- Rb2CN2 [C2/m]: rSCAN volume of the unit cell (10 atoms) 204.7 Å³
- In2PSb [P-4m2]: GGA-PBE volume of the unit cell 123.7 Å³, number of atoms in the cell 4, volume per atom 30.94 Å³
- YNi3Mn2 [P6/mmm]: GGA-PBEsol cell volume V (Z = 1) 83.79 Å³
- SO2 [P4_2/mnm]: LDA volume of the unit cell 61.09 Å³, number of formula units Z 2
- HfMn6Sn6 [P6/mmm]: r²SCAN unit cell volume 242.8 Å³, number of formula units Z 1
- Si2CN4 [Aea2]: GGA-PBEsol unit cell volume (28 atoms) 373.9 Å³
- Zn4N [Pm-3m]: GGA-PBEsol unit cell volume 69.08 Å³, number of atoms in the cell 5
- Mg4AsBr4Cl [P-6]: PET-OMAD-S+D3(BJ) (machine-learned potential) cell volume V 263.1 Å³, number of formula units Z 1